Calculated properties

Q: What does DFT-r2SCAN give for Nb2CaBa3O9 (P-3m1)?
A: The field gradient Vzz (Ca) is -1.25 ×10²¹ V/m², the field gradient's asymmetry (Ca) is 0.00, the quadrupole coupling size (Ca) is 1.24 MHz, the highest NQR line (Ca) is 0.265 MHz, the field gradient Vzz (Nb) is 1.46 ×10²¹ V/m² and the field gradient's asymmetry (Nb) is 0.00.

Task: estimate the DFT-r2SCAN result for PdZr6Te2 (P-62m).
Answer: field gradient Vzz (Pd) 7.74 ×10²¹ V/m², field gradient's asymmetry (Pd) 0.00, quadrupole coupling size (Pd) 124 MHz, highest NQR line (Pd) 37.1 MHz, field gradient Vzz (Te) -4.14 ×10²¹ V/m² and field gradient's asymmetry (Te) 0.00

Task: estimate the DFT-r2SCAN result for Pd3Ca2Si2 (C2/m).
Answer: field gradient Vzz (Ca) 2.04 ×10²¹ V/m², field gradient's asymmetry (Ca) 0.91, quadrupole coupling size (Ca) 2.02 MHz, highest NQR line (Ca) 0.394 MHz, field gradient Vzz (Si) -1.25 ×10²¹ V/m² and field gradient's asymmetry (Si) 0.37

Task: estimate the DFT-r2SCAN result for Al2Th2C3 (Pnnm).
Answer: field gradient Vzz (Th) -37.9 ×10²¹ V/m², field gradient's asymmetry (Th) 0.46, quadrupole coupling size (Th) 2851 MHz, highest NQR line (Th) 823 MHz, field gradient Vzz (Al) -1.18 ×10²¹ V/m² and field gradient's asymmetry (Al) 0.22

Q: What does DFT-r2SCAN give for TaCsTeO6 (P312)?
A: The field gradient Vzz (Cs) is -11.0 ×10²¹ V/m², the field gradient's asymmetry (Cs) is 0.00, the quadrupole coupling size (Cs) is 0.909 MHz, the highest NQR line (Cs) is 0.195 MHz, the field gradient Vzz (Ta) is 10.8 ×10²¹ V/m² and the field gradient's asymmetry (Ta) is 0.00.

Task: estimate the DFT-r2SCAN result for LiAgC2 (P-6m2).
Answer: field gradient Vzz (Li) 0.24 ×10²¹ V/m², field gradient's asymmetry (Li) 0.00, quadrupole coupling size (Li) 0.233 MHz, highest NQR line (Li) 0.116 MHz, field gradient Vzz (Ag) -35.7 ×10²¹ V/m² and field gradient's asymmetry (Ag) 0.00

Task: estimate the DFT-r2SCAN result for Ni5Si3 (P6_3/mcm).
Answer: field gradient Vzz (Si) 3.17 ×10²¹ V/m² and field gradient's asymmetry (Si) 0.24

Task: estimate the DFT-r2SCAN result for Ba8Ag (I4/mmm).
Answer: field gradient Vzz (Ag) 4.12 ×10²¹ V/m² and field gradient's asymmetry (Ag) 0.00

Q: What does DFT-r2SCAN give for Al4PtPd3 (R3)?
A: The field gradient Vzz (Pd) is 0.93 ×10²¹ V/m², the field gradient's asymmetry (Pd) is 0.77, the quadrupole coupling size (Pd) is 14.8 MHz and the highest NQR line (Pd) is 4.07 MHz.

Task: estimate the r2SCAN+rVV10 result for CuNaRb4O2Se (P4/mmm).
Answer: field gradient Vzz (Rb) -11.3 ×10²¹ V/m², field gradient's asymmetry (Rb) 0.48, quadrupole coupling size (Rb) 36.5 MHz, highest NQR line (Rb) 18.9 MHz, field gradient Vzz (Na) -4.59 ×10²¹ V/m² and field gradient's asymmetry (Na) 0.00

Task: estimate the r2SCAN+U result for Nb2FeO6 (P2_1/c).
Answer: field gradient Vzz (Fe) 13.8 ×10²¹ V/m² and field gradient's asymmetry (Fe) 0.70

Task: estimate the r2SCAN+rVV10 result for CuLaSrSeS2 (Cmcm).
Answer: field gradient Vzz (Sr) -3.78 ×10²¹ V/m², field gradient's asymmetry (Sr) 0.50, quadrupole coupling size (Sr) 27.8 MHz, highest NQR line (Sr) 4.55 MHz, field gradient Vzz (La) 5.19 ×10²¹ V/m² and field gradient's asymmetry (La) 0.19

Q: What does r2SCAN+rVV10 give for AcCdKBr6 (P-31c)?
A: The field gradient Vzz (K) is 0.121 ×10²¹ V/m², the field gradient's asymmetry (K) is 0.00, the quadrupole coupling size (K) is 0.177 MHz, the highest NQR line (K) is 0.088 MHz, the field gradient Vzz (Cd) is -0.66 ×10²¹ V/m² and the field gradient's asymmetry (Cd) is 0.00.

Q: What does DFT-r2SCAN give for Ir4Sn3Ge (Pm)?
A: The field gradient Vzz (Ge) is 4.92 ×10²¹ V/m², the field gradient's asymmetry (Ge) is 0.10, the quadrupole coupling size (Ge) is 23.3 MHz and the highest NQR line (Ge) is 3.88 MHz.

Task: estimate the DFT-r2SCAN result for IrMgY2 (P4/mmm).
Answer: field gradient Vzz (Y) 2.20 ×10²¹ V/m², field gradient's asymmetry (Y) 0.00, field gradient Vzz (Mg) 0.43 ×10²¹ V/m², field gradient's asymmetry (Mg) 0.00, quadrupole coupling size (Mg) 2.06 MHz and highest NQR line (Mg) 0.617 MHz

Task: estimate the DFT-r2SCAN result for BaZrP2O8 (P-3).
Answer: field gradient Vzz (Ba) 2.97 ×10²¹ V/m², field gradient's asymmetry (Ba) 0.00, quadrupole coupling size (Ba) 17.0 MHz, highest NQR line (Ba) 8.48 MHz, field gradient Vzz (Zr) -5.07 ×10²¹ V/m² and field gradient's asymmetry (Zr) 0.00

Task: estimate the DFT-r2SCAN result for W4NbTa4 (I4/mmm).
Answer: field gradient Vzz (Ta) 9.87 ×10²¹ V/m², field gradient's asymmetry (Ta) 0.62, quadrupole coupling size (Ta) 757 MHz, highest NQR line (Ta) 156 MHz, field gradient Vzz (Nb) -0.31 ×10²¹ V/m² and field gradient's asymmetry (Nb) 0.00

Task: estimate the DFT-r2SCAN result for ordered Ba0.5Sr0.5MgIn (P-3m1).
Answer: field gradient Vzz (In) 13.7 ×10²¹ V/m², field gradient's asymmetry (In) 0.00, quadrupole coupling size (In) 255 MHz and highest NQR line (In) 42.5 MHz

Task: estimate the r2SCAN+rVV10 result for CH6N6O5 (P-1).
Answer: field gradient Vzz (C) 2.52 ×10²¹ V/m² and field gradient's asymmetry (C) 0.32

Q: What does DFT-r2SCAN give for V3TaSnO12 (R3c)?
A: The field gradient Vzz (Sn) is 0.62 ×10²¹ V/m², the field gradient's asymmetry (Sn) is 0.00, the field gradient Vzz (Ta) is 3.50 ×10²¹ V/m², the field gradient's asymmetry (Ta) is 0.00, the quadrupole coupling size (Ta) is 268 MHz and the highest NQR line (Ta) is 57.5 MHz.

Q: What does DFT-r2SCAN give for CeIrSn (P-62m)?
A: The field gradient Vzz (Sn) is -6.87 ×10²¹ V/m² and the field gradient's asymmetry (Sn) is 0.82.

Task: estimate the DFT-r2SCAN result for TaLi5O5 (C2/c).
Answer: field gradient Vzz (Ta) 26.4 ×10²¹ V/m², field gradient's asymmetry (Ta) 0.15, quadrupole coupling size (Ta) 2023 MHz and highest NQR line (Ta) 432 MHz

Q: What does DFT-r2SCAN give for Sc2Al3Ge (R-3m)?
A: The field gradient Vzz (Sc) is 0.05 ×10²¹ V/m², the field gradient's asymmetry (Sc) is 0.00, the quadrupole coupling size (Sc) is 0.261 MHz, the highest NQR line (Sc) is 0.056 MHz, the field gradient Vzz (Al) is 1.85 ×10²¹ V/m² and the field gradient's asymmetry (Al) is 0.46.

Q: What does r2SCAN+rVV10 give for Ag5ICl8 (I-4m2)?
A: The field gradient Vzz (I) is -145 ×10²¹ V/m², the field gradient's asymmetry (I) is 0.00, the quadrupole coupling size (I) is 2417 MHz and the highest NQR line (I) is 725 MHz.

Q: What does DFT-r2SCAN give for Sn4Au3CuSr2 (P-4m2)?
A: The field gradient Vzz (Sr) is 2.13 ×10²¹ V/m², the field gradient's asymmetry (Sr) is 0.01, the quadrupole coupling size (Sr) is 15.7 MHz, the highest NQR line (Sr) is 2.62 MHz, the field gradient Vzz (Cu) is -1.05 ×10²¹ V/m² and the field gradient's asymmetry (Cu) is 0.00.

Task: estimate the r2SCAN+rVV10 result for USbS4 (C2/m).
Answer: field gradient Vzz (Sb) 4.87 ×10²¹ V/m², field gradient's asymmetry (Sb) 0.42, quadrupole coupling size (Sb) 63.9 MHz and highest NQR line (Sb) 18.5 MHz

Q: What does DFT-r2SCAN give for GaZnY (P-6m2)?
A: The field gradient Vzz (Y) is -1.79 ×10²¹ V/m², the field gradient's asymmetry (Y) is 0.00, the field gradient Vzz (Zn) is 5.33 ×10²¹ V/m², the field gradient's asymmetry (Zn) is 0.00, the quadrupole coupling size (Zn) is 15.7 MHz and the highest NQR line (Zn) is 4.72 MHz.

Task: estimate the r2SCAN+rVV10 result for Th3LaAs4 (Cmmm).
Answer: field gradient Vzz (La) -0.60 ×10²¹ V/m², field gradient's asymmetry (La) 0.43, quadrupole coupling size (La) 2.98 MHz and highest NQR line (La) 0.626 MHz

Task: estimate the DFT-r2SCAN result for RhLaCN (P4/nmm).
Answer: field gradient Vzz (La) -7.60 ×10²¹ V/m², field gradient's asymmetry (La) 0.00, quadrupole coupling size (La) 37.9 MHz, highest NQR line (La) 8.12 MHz, field gradient Vzz (Rh) 4.57 ×10²¹ V/m² and field gradient's asymmetry (Rh) 0.00

Q: What does DFT-r2SCAN give for PtRh3Ca2Ge4 (P-4m2)?
A: The field gradient Vzz (Ca) is 1.01 ×10²¹ V/m², the field gradient's asymmetry (Ca) is 0.06, the quadrupole coupling size (Ca) is 0.992 MHz and the highest NQR line (Ca) is 0.212 MHz.

Q: What does DFT-r2SCAN give for Al3Pd2IrSc3 (P-62m)?
A: The field gradient Vzz (Sc) is -1.17 ×10²¹ V/m², the field gradient's asymmetry (Sc) is 0.21, the quadrupole coupling size (Sc) is 6.22 MHz, the highest NQR line (Sc) is 1.33 MHz, the field gradient Vzz (Pd) is 4.20 ×10²¹ V/m² and the field gradient's asymmetry (Pd) is 0.00.

Task: estimate the r2SCAN+U+rVV10 result for Cr2KCs2Br7 (I4/mmm).
Answer: field gradient Vzz (Cs) -0.02 ×10²¹ V/m², field gradient Vzz (K) 0.03 ×10²¹ V/m², field gradient Vzz (Cr) -0.81 ×10²¹ V/m², field gradient's asymmetry (Cr) 0.00, quadrupole coupling size (Cr) 2.94 MHz and highest NQR line (Cr) 1.47 MHz